First-principles data

[r2SCAN+rVV10] Ru(0001) on NaTaO3(001) (orthorhombic perovskite structure): vertical distance across the interface = 1.55 Å
[LDA] Nb2CrMn3Ru6 (space group C2/m): density of states within about 0.4 eV of the Fermi energy = 0.977 states/eV per atom, electron spin polarization in an energy window around EF = 35.71 %, max. atomic spin moment ms = 2.971 Bohr magnetons
[MS0] YSn2N3 (space group I4/mmm): ΔHf = -0.17 eV per atom
[r2SCAN] LiMo6S8 (space group R-3) (remark: metallic, and in good metals electrons carry most of the heat): Pugh ratio (K/G) = 2.37, speed of longitudinal sound waves = 4.68 km s⁻¹, shear wave velocity = 2.43 km s⁻¹, average speed of sound = 2.72 km s⁻¹, ΘD = 308 K, minimum lattice thermal conductivity κ_min = 0.77 W/m-K
[HSE06+D3] CS2 (space group Pa-3): cell volume per atom = 30.7 Å3/atom
[r2SCAN] TlCdRhCl6 (space group P312), (10-10) plane strained biaxially by -1% (remark: without LO-TO splitting): highest phonon wavenumber at q = 0 (without LO–TO splitting) = 310 cm^-1
[r2SCAN+rVV10] W2Nb3C5 (space group P-6m2): ΔHf = -0.24 eV per atom
[r2SCAN] KZn2(BO3)Br2 (space group R32): energy above the convex hull = 0.0 meV/atom, E_coh = 4.28 eV per atom, calculated density = 3.19 g/cm3
[r2SCAN] La3AgAl (space group C2/m) (remark: metallic, and in good metals electrons carry most of the heat): Pugh ratio (K/G) = 2.13, speed of longitudinal sound waves = 3.17 km s⁻¹, shear wave velocity = 1.70 km s⁻¹, average speed of sound = 1.90 km s⁻¹, ΘD = 183 K, minimum lattice thermal conductivity κ_min = 0.38 W/m-K
[r2SCAN+U] β1-K2UF6: compression modulus = 52 GPa
[r2SCAN+rVV10] In2SiTe (space group I-42d), temperature: 300: highest principal lattice thermal conductivity (LTC) at 300 K from an r2SCAN phonon BTE calculation = 6.50 W/m-K, direction-averaged phonon thermal conductivity of the isotopically pure crystal at 300 K from the Boltzmann transport equation with r2SCAN = 6.24 W/m-K, relative weight of four-phonon processes in the scattering of heat-conducting phonons at 300 K (r2SCAN Boltzmann transport) = 18.4 %, Λ50 at 300 K (phonon BTE, r2SCAN) = 95.8 nm, aa component of the lattice thermal conductivity tensor at 300 K (BTE with r2SCAN force constants) = 6.50 W/m-K, b-axis lattice thermal conductivity at 300 K from the Boltzmann transport equation with r2SCAN = 6.50 W/m-K
[r2SCAN+rVV10] cubic BaO(100) on a CdSb-type ZnAs(010) substrate: W_sep = 0.694 J m⁻², minimum atom–atom distance between film and substrate = 1.83 Å, interface dipole = -2.01 eV
[HSE06] Sr2In3(100) slab (space group Fdd2), t_film = 8.5 Å: density of states within about 0.2 eV of the Fermi energy = 0.566 states/eV per atom
[r2SCAN] YInAl2 (space group P4/mmm): In–Al nearest-neighbor distance = 3.08 Å, Y–Al nearest-neighbor distance = 3.08 Å
[r2SCAN+rVV10 with HSE06 band edges] AgIn5Se8 (space group P-42m), vacant silver site, in the growth regime where the defect forms most readily (remark: further charges may be stable): defect formation energy ΔHD,q (q = +1, EF = EV) = 0.90 eV, defect formation energy ΔHD,q (q = 0, EF = EV) = 0.86 eV, defect formation energy ΔHD,q (q = -1, EF = EV) = 1.37 eV
[r2SCAN] monoclinic ZrO2, complex of substitutional lanthanum on the zirconium site and substitutional carbon on the oxygen site (remark: the host may rearrange around C_O–La_Zr(+5); C_O–La_Zr(+5) may not be converged): metastable (5+/4+) thermodynamic transition level above the valence band edge = 2.26 eV
[r2SCAN+U and HSE06] LaMgMnSnO6 (space group Pc): k²_max (thickness-shear mode) = 6.9 %, highest e31,f under substrate clamping = 1.28 C/m², maximum energy harvesting figure of merit = 9.4 GPa
[r2SCAN+D3(BJ)] TiNBr (space group R-3m): lowest zone-center optical phonon frequency (negative if imaginary) = 85.01 cm^-1
[r2SCAN+U] RbMnP3O9 (space group Pnma): mean net atomic charge of Rb from Bader analysis = 0.91 e, mean net atomic charge of Mn from Bader analysis = 1.66 e, mean net atomic charge of P from Bader analysis = 3.86 e, mean net atomic charge of O from Bader analysis = -1.57 e
[MACE-MPA-0 (machine-learned potential)] Zr3Sc3Ru2Pd4 (space group I4/mmm): compression modulus = 130 GPa
[HSE06] MgHg2STe2 (space group P3m1): calculated Eg = 0.60 eV
[r2SCAN] La4Ir3 (space group C2/m): interband part of Im ε(ω) at a photon energy of 3 eV = 15, interband part of Im ε(ω) at a photon energy of 5 eV = 8.9
[r2SCAN] hexagonal BN, complex of antisite nitrogen on the boron sublattice and antisite boron on the nitrogen sublattice: metastable (0/-) thermodynamic transition level above the valence band edge = 4.60 eV, metastable (-/2-) thermodynamic transition level above the valence band edge = 0.26 eV
[GFN1-xTB (tight binding)] BeCu2BrCl3 (space group Cm), (010) plane strained biaxially by -1.6% (remark: without LO-TO splitting): highest phonon wavenumber at q = 0 (without LO–TO splitting) = 564 cm^-1